First-principles data

According to the study of adsorption in HSE06 (starting from r2SCAN+rVV10's structures), a PdAlGe2Ir2Te3(100) slab (P2_1/c) has a HSE06 adsorption energy of CO of -1.91 eV.
According to the study of adsorption in HSE06 (starting from r2SCAN's structures), a NaCu3O2(010) slab (Ibam) has a HSE06 adsorption energy of CO of -0.45 eV.